- SnN (P-62m): DFT (r2SCAN) theoretical density 7.703 g/cm^3, average nearest-neighbor distance ⟨dNN⟩ 2.300 Å, unit-cell parameter a 5.713 Å, unit-cell parameter c 3.037 Å, average distance from the Sn site to the atoms in its nearest-neighbour shell 2.308 Å
- Hf0.071Ge0.929O2 (P4_2/mnm), random-alloy phase: DFT (r2SCAN) mixing energy 24.5 meV per atom, mixing enthalpy interaction parameter 1.107 eV per shared site, theoretical density 6.51 g/cm^3, volume in excess of the Vegard's law prediction 0.3 %
- VCo3In2 (P4/mmm): DFT (r2SCAN) bare plasma frequency ωpl 2.65 eV, root-mean-square Fermi velocity 2.60 ×10⁵ m/s, λ × ρ0 20.1 ×10⁻¹⁶ Ω m², minimum plasma frequency 1.57 eV, plasma frequency along the direction where it is highest 3.05 eV, ρ × λ (best axis) 14.4 ×10⁻¹⁶ Ω m²
- trigonal Ta2C(01-11)/cubic PbS(100) stack: r2SCAN+rVV10 (remark: this method failed a lab check: work of separation) interface separation energy 2.01 J/m2
- Sc3Ag2Au (P4/mmm): DFT (r2SCAN) scandium 3d density of states at the Fermi energy per eV per scandium atom 0.83, silver 4d density of states at the Fermi energy per eV per silver atom 0.063, gold 5d density of states at the Fermi energy per eV per gold atom 0.085
- NiSb on H-terminated diamond(110): r2SCAN with HSE06 band edges (remark: this method failed its lab check) Ec − EF at the interface 4.87 eV, EF − Ev at the interface 0.43 eV
- Tl4Ce3ScS8 (R-3m): r2SCAN+rVV10 shifted to the HSE06 gap refractive index for 589 nm light polarised normal to the c axis 2.73, index of refraction for c-polarized light (589 nm) 2.69
- amorphous Si78Y22 oxynitride with 73% N: r2SCAN+rVV10 (remark: a learned potential made the glass) Cahill-Pohl minimum thermal conductivity at 300 K 1.4 W m-1 K-1, glass-limit thermal conductivity from Cahill's formula for T ≫ ΘD 1.8 W m-1 K-1, longitudinal sound speed cL 7.87 km/s, transverse sound speed cT 4.48 km/s
- ordered Cs1.5Na0.5Re3C3N3S4 (Pmna): r2SCAN shifted to the HSE06 gap direct absorption onset at α = 1 μm⁻¹ 3.47 eV, calculated optical absorption onset relative to Eg 0.52 eV, direct absorption onset at α = 10 μm⁻¹ 3.72 eV, linear absorption coefficient (direct transitions, 589 nm) 0.00 per μm, limiting efficiency of a 0.5-micrometre-thick solar cell based on the direct absorption spectrum 1.9 %
- HfSe3 on MoO3: HSE06 with r2SCAN's spin-orbit shift (remark: unreliable, as it has next to no gap) calculated bandgap of the bottom layer 3.04 eV, calculated bandgap of the top layer 1.05 eV
- orthoferrite TbFeO3, (100) facet, 2 O termination above Tb, from the bulk band edges: r2SCAN+U (remark: 4f levels left out) valence band maximum below the vacuum level 6.23 eV
- PN2H (P2_12_12_1), (010) facet, H termination above N and N, from the bulk band edges: DFT (r2SCAN) valence band maximum below the vacuum level 7.60 eV
- WCrPt14 (P4/mmm): DFT (r2SCAN) net magnetic moment μ 0.00 μB per atom
- V4AlC3 MAX phase: r2SCAN with the coupling to phonons γ (r2SCAN, with SOC correction if any) 8.90 mJ/(mol K²)
- MnRuRhSn (F-43m): DFT (r2SCAN) fractional change in magnetic moment per fractional change in volume 0.46, bulk modulus under hydrostatic loading 193 GPa
- KBr2F8 (C2/m): r2SCAN+rVV10 E_exf 12.6 meV Å⁻², energy cost per atom of exfoliating a layer 38 meV per atom, exfoliation energy relative to a lower-energy bulk stacking 13.6 meV Å⁻², monolayer E_vac − E_VBM 7.74 eV